First-principles data

Crystal  Space group  Method  Specific heat at constant volume at 298 K [J/(g K)]
Mg4NiO5  C2/m  r2SCAN+U  0.789
orthorhombic KNaAl₂O₉As₂  #62  DFT-r2SCAN  0.650